amorphous zinc tin oxide (Zn₀.₇Sn₀.₃O₁.₃) was studied in r²SCAN (remark: a learned potential made the glass), where its ε(0) equals 14.069. Within r²SCAN, Ta₃MoGa₂C₂ in P3m1 is found to have a plasma frequency ω_p of 4.52 eV, a Fermi-surface rms average of v_F of 5.35 ×10⁵ m/s, a product of electrical resistivity ρ and carrier mean free path λ of 14.3 ×10⁻¹⁶ Ω m², a lowest plasma frequency ω_p of 2.25 eV, a maximum Drude plasma frequency of 5.31 eV and a ρλ product along the best axis of 10.7 ×10⁻¹⁶ Ω m². Within r²SCAN, x-Ca₂SiO₄ is found to have a √⟨u_a²⟩ of Ca at 298 K of 0.102 Å, a root mean square displacement (RMSD) of Ca along the crystallographic b axis at 298 K of 0.090 Å, a root mean square atomic displacement (Ca, ∥ c, 298 K) of 0.107 Å, a √⟨u_a²⟩ of Si at 298 K of 0.080 Å, a root mean square displacement (RMSD) of Si along the crystallographic b axis at 298 K of 0.078 Å and a root mean square atomic displacement (Si, ∥ c, 298 K) of 0.085 Å. Bi₂Te₃(0001)/rhombohedral Ga₂O₃(0001) was studied in r2SCAN+rVV10 with HSE06 band edges, where its barrier height for holes going from Bi₂Te₃ to Ga₂O₃ equals 1.98 eV and its barrier height for electrons going from Ga₂O₃ to Bi₂Te₃ equals -2.39 eV. Ag₂AsS₃ in Imm2 was studied in r²SCAN (remark: metallic, and in good metals electrons carry most of the heat), where its B/G ratio equals 4.27, its longitudinal sound velocity equals 3.77 km/s, its transverse wave speed c_T equals 1.59 km/s, its average acoustic velocity equals 1.80 km/s, its T_D equals 190 K and its minimum lattice thermal conductivity κ_min equals 0.48 W/(m·K). Within r2SCAN+rVV10, LiHBrCl in Cm is found to have an energy above the convex hull of 40 meV/atom, an energy of cohesion of 2.84 eV/atom and a density of 2.35 g cm⁻³. Y6GeAs2Te3 in C2/m was studied in r2SCAN+rVV10, where its shear modulus equals 47.0 GPa, its Young's modulus of elasticity equals 116 GPa, its Poisson's ratio equals 0.23, its density equals 5.86 g cm⁻³, its bulk modulus equals 72.5 GPa and its A^U equals 0.85. Within r2SCAN + SOC, positive charge carriers (holes) in gamma′-GaSe is found to have a S (600 K, doping 1e+18 cm⁻³) of 519 uV/K, a S (600 K, doping 1e+19 cm⁻³) of 323 uV/K, a S (600 K, doping 1e+20 cm⁻³) of 145 uV/K and a S (600 K, doping 1e+21 cm⁻³) of 39 uV/K. Within r2SCAN+rVV10, InSb2Te4 in R-3m is found to have a shear modulus of 14 GPa and a Young's modulus of elasticity of 38 GPa. Within r2SCAN+rVV10, P-3m1 HfS2(0001) on C2/m In2Si2O7(010) is found to have an ideal work of separation (W_sep) of 0.48 J/m2, a minimum interfacial distance of 2.60 Å and a potential step due to the interface dipole of -0.75 eV. Within r2SCAN+U, Cs2NaMnO4 in P21/m is found to have a ⟨V_Bader⟩(Cs) of 33.4 Å3, a ⟨V_Bader⟩(Na) of 8.4 Å3, a ⟨V_Bader⟩(Mn) of 7.7 Å3 and a ⟨V_Bader⟩(O) of 17.4 Å3. Within r2SCAN + SOC, electron transport in Rb₃BAs₂ in C2/c is found to have a (S²σ/τ)_max at T = 300 K of 11 ×10¹⁰ W/(m K² s), a (S²σ/τ)_max at T = 600 K of 28 ×10¹⁰ W/(m K² s) and a (S²σ/τ)_max at T = 900 K of 38 ×10¹⁰ W/(m K² s). Within r²SCAN, AgCdCr₄Se₈ in F4̄3m is found to have a N(E_F) of 0.35 per eV per atom. Sr₄Zr₃TiO₁₂ in I4mm was studied in r2SCAN+rVV10, where its density equals 5.27 g cm⁻³, its signed distance to the hull of all other phases (positive above) equals 53 meV/atom and its energy of cohesion equals 6.81 eV/atom. MnNi4Ga3 in R-3m was studied in r2SCAN+rVV10, where its volume per atom equals 11.9 Å^3/atom. Ca₄SmO(BO₃)₃ in Cm was studied in r²SCAN (remark: signs depend on the cell's orientation), where its piezoelectric strain coefficient d11 equals 2.3 pC/N, its piezoelectric strain coefficient d12 equals 3.2 pC/N, its piezoelectric strain coefficient d13 equals -3.7 pC/N, its piezoelectric strain coefficient d15 equals 6.7 pC/N, its piezoelectric strain coefficient d24 equals 16.7 pC/N and its piezoelectric strain coefficient d26 equals 18.0 pC/N.